We ran HSE on Mn4SbSe8 in R-3m and found that its theoretical gap of one spin is 1.70 eV.
When rhombohedral AlF$_3$(10$\bar{1}$4) with a cubic SrTe(100) overlayer is calculated with r2SCAN+rVV10 with HSE06 band edges, the valence offset (film less substrate) is 7.32 eV and the conduction offset (film less substrate) is -1.23 eV.
When Ca4ScS5 in I4/mmm is calculated with r²SCAN, the resistivity times mean free path along worst axis is 275 ×10⁻¹⁶ Ω m².
When Hf$_2$Pt$_2$In in P4/mbm is calculated with r²SCAN, the quadrupole coupling size (In) is 139 MHz and the highest NQR line (In) is 23.2 MHz.
When SiSeS in Ima2 is calculated with r2SCAN+rVV10, the energy above hull is 15 meV/atom, the cohesive energy is 4.15 eV/atom and the density is 2.93 g/cm³. Measurements on SiSeS (phase not stated) find a density of 2.63 g/cm³ (orthorhombic, shock-synthesised).
We ran r2SCAN+rVV10 on C$_7$H$_{12}$Li$_2$O$_{11}$S in P$\bar{1}$ and found that its formation energy is -0.99 eV/atom.
When ScAg$_2$InO$_4$ in P$\bar{3}$m1 is calculated with PET-OMAD-S+D3(BJ) (machine-learned potential) (remark: without LO-TO splitting), the highest zone-center phonon frequency is 677 cm-1.
When Ag$_3$CuSi$_2$Te$_6$ in P$\bar{1}$ is calculated with strained cells' levels (r2SCAN, without spin-orbit coupling), the holes' deformation potential is 2.8 eV.
When niobium sesquioxide in C2/c is calculated with r2SCAN, with a core hole, the mean O 1s binding energy with a core hole is 530.57 eV and the range of the O 1s binding energies over the sites is 0.18 eV.
When a Ca–vacancy defect pair (CaLa–VLa) in rhombohedral LAO is calculated with r²SCAN (remark: Ca_La–v_La(-4) may not be converged), the binding energy (positive if they attract) (Ca_La(-1) + v_La(-3) → Ca_La–v_La(-4)) is -0.43 eV.
When a H vacancy (VH) in C$_{32}$H$_{28}$F$_6$N$_8$O$_4$Zn in P$\bar{1}$ (Wyckoff 2i, x = 0.15, y = 0.69, z = 0.35, at equilibrium with the decomposition phases) is calculated with r2SCAN+rVV10 with HSE06 band edges (remark: further charges may be stable), the formation energy with Fermi level at valence band top (charge +1) is 2.19 eV, the formation energy with Fermi level at valence band top (charge 0) is 2.05 eV and the formation energy with Fermi level at valence band top (charge -1) is 5.71 eV.
When Mg3HgO4 in Cmmm is calculated with r²SCAN, the electron density of states mass is 0.27 m_e, the effective density of conduction states at 300 K is 3.5e+18 per cm³, the distance to the next conduction band is 4.51 eV, the hole mass is 1.1 m_e, the hole density of states mass is 4.0 m_e and the effective density of valence states at 300 K is 2e+20 per cm³.
We ran r2SCAN with HSE06 band edges on S on F's site in BaWTeO5F2 in P21/c (site 4e at 0.0 0.67 0.97, in the growth that favours it most) (remark: further charges may be stable) and found that its formation energy with Fermi level in mid gap is 3.64 eV.
When TiRu$_6$Rh in Fm$\bar{3}$m is calculated with LDA (remark: doubtful: it includes the strain energy of another functional's geometry), the formation energy is -0.08 eV/atom.
We ran r²SCAN on La4VOSe6 in P63mc and found that its theoretical non-polar reference's band gap is 0.63 eV.
When MnCu6Ga in P-6m2 is calculated with r²SCAN, the quadrupole coupling size (Ga) is 1.20 MHz and the highest NQR line (Ga) is 0.604 MHz.
When I-4 Hg2GeSe4(001) on I-42d CdGeAs2(100) is calculated with r2SCAN+rVV10, the work of separation is 0.847 J/m², the shortest distance across is 2.50 Å and the interface dipole is -0.188 eV.
We ran r²SCAN on MgZn$_4$Ga$_4$ in I4/mmm and found that its interband ε2 (3 eV) is 8.4 and its interband ε2 (5 eV) is 1.4.
When the B2 ScMg (100) surface in Pm$\bar{3}$m is calculated with r²SCAN, the surface energy is 1.12 J/m2.
When Ba$_2$Ca$_3$Au$_2$ in C2/m is calculated with r²SCAN, the elastic constant (C46) is 0.3 GPa.
We ran r2SCAN with HSE06 band edges on a Nb vacancy (VNb) in monoclinic aluminium niobate in C2/m and found that its transition level above valence band (-1/-2) is 3.00 eV and its transition level below conduction band (-1/-2) is 2.11 eV.
When Gd$_2$OSe$_2$ in Pnma is calculated with r²SCAN, the shear modulus is 31.4 GPa, the Young's modulus is 82.1 GPa, the Poisson ratio is 0.31, the density is 7.14 g/cm³, the hydrostatic bulk modulus is 69.8 GPa and the universal anisotropy index is 0.50.
When ordered Na$_{0.8}$Li$_{0.2}$H in Immm is calculated with r²SCAN, the density is 1.36 g/cm³, the energy above competing phases is 27 meV/atom and the cohesive energy is 2.05 eV/atom.
We ran GGA-PBEsol on Al$_4$N$_3$P in Cm and found that its extinction coefficient at 193 nm is 1.916.